With r2SCAN meta-GGA, we obtain for CrIr2Ta [I4/mmm, tetragonal] a Fermi-level density of states g(E_F) in the presence of SOC of 0.66 per eV per atom and a cohesive energy including spin-orbit coupling of 6.45 eV per atom.
Calculations on AlMoPt6 [P4/mmm, tetragonal] with r2SCAN meta-GGA yield a Fermi-level density of states g(E_F) in the presence of SOC of 0.54 per eV per atom.
Calculations on Co3RhIr2 [P21/m] with r2SCAN meta-GGA yield a Fermi-level density of states g(E_F) in the presence of SOC of 0.96 per eV per atom and a cohesive energy including spin-orbit coupling of 5.29 eV per atom.
With r2SCAN meta-GGA, we obtain for ScTaFeRu [P4mm] a Fermi-level density of states g(E_F) in the presence of SOC of 0.31 per eV per atom and a cohesive energy including spin-orbit coupling of 5.91 eV per atom.
With r2SCAN meta-GGA, we obtain for Ag4Au4Pd [I4/mmm, tetragonal] a Fermi-level density of states g(E_F) in the presence of SOC of 0.28 per eV per atom.
With r2SCAN meta-GGA, we obtain for In2Mg2Sn [C2/c, monoclinic] a Fermi-level density of states g(E_F) in the presence of SOC of 0.37 per eV per atom.
Calculations on FeNi9Pt2 [P4/mmm, tetragonal] with r2SCAN meta-GGA yield a Fermi-level density of states g(E_F) in the presence of SOC of 0.95 per eV per atom and a cohesive energy including spin-orbit coupling of 4.76 eV per atom.
With r2SCAN meta-GGA, we obtain for Au2Ca3Sb [P-3m1, trigonal] a Fermi-level density of states g(E_F) in the presence of SOC of 0.31 per eV per atom.
Calculations on Cr3GaTe6 [P3m1, trigonal] with r²SCAN+rVV10 yield a Fermi-level density of states g(E_F) in the presence of SOC of 0.20 per eV per atom.
With r2SCAN meta-GGA, we obtain for AuO6Pt3 [Cmmm, orthorhombic] a Fermi-level density of states g(E_F) in the presence of SOC of 0.15 per eV per atom.
With r2SCAN meta-GGA, we obtain for Au5GeLa6 [Immm, orthorhombic] a Fermi-level density of states g(E_F) in the presence of SOC of 0.73 per eV per atom.
With r2SCAN meta-GGA, we obtain for La2Pd3PtGe4 [P-4m2] a Fermi-level density of states g(E_F) in the presence of SOC of 0.55 per eV per atom.
With r2SCAN meta-GGA, we obtain for CaEuPb2 [P4/mmm] a Fermi-level density of states g(E_F) in the presence of SOC of 0.42 per eV per atom.
Calculations on Co2Hf2Si3Zr [Cmcm, orthorhombic] with r2SCAN meta-GGA yield a Fermi-level density of states g(E_F) in the presence of SOC of 0.53 per eV per atom and a cohesive energy including spin-orbit coupling of 5.93 eV per atom.
With r2SCAN meta-GGA, we obtain for AuPt2Rh [R-3m, rhombohedral] a Fermi-level density of states g(E_F) in the presence of SOC of 1.07 per eV per atom.
Calculations on NaSr2TeO6 [P21/c] with r2SCAN meta-GGA yield a Fermi-level density of states g(E_F) in the presence of SOC of 0.36 per eV per atom.